BaPdAuGaSn in No. 129 by r2SCAN -> nearest neighbours (Pd–Ga) 2.57 Å, nearest neighbours (Au–Ga) 2.62 Å, nearest neighbours (Au–Sn) 2.90 Å, nearest neighbours (Ba–Pd) 3.44 Å
ordered Ga0.8Al0.2P0.8As0.2 in No. 44, (010) plane strained biaxially by -1.6% by r2SCAN -> theoretical band gap 1.53 eV